Computed values

| formula | symmetry | functional | result |
|---|---|---|---|
| Bi₂SnMg₆ | Immm, No. 71 | r²SCAN+rVV10 | intraband plasma frequency 4.72 eV; vF,rms 7.28 ×10⁵ m/s; interconnect figure of merit ρλ 17.4 ×10⁻¹⁶ Ω m²; minimum unscreened plasma frequency 2.79 eV; maximum plasma energy ħω_p 6.66 eV; ρ × λ (best axis) 9.49 ×10⁻¹⁶ Ω m² |
| β-Al₀.₅In₀.₂₅Ga₁.₂₅O₃/β-(Al₀.₃₇₅Ga₀.₆₂₅)₂O₃ heterojunction on β-Al₀.₂₅Ga₁.₇₅O₃(010) | - | a dielectric-dependent hybrid + SOC | barrier height for electrons going from β-Al0.5In0.25Ga1.25O3 to β-(Al0.375Ga0.625)2O3 0.558 eV; theoretical bandgap of β-Al₀.₅In₀.₂₅Ga₁.₂₅O₃ 5.194 eV; theoretical bandgap of β-(Al0.375Ga0.625)2O3 5.848 eV |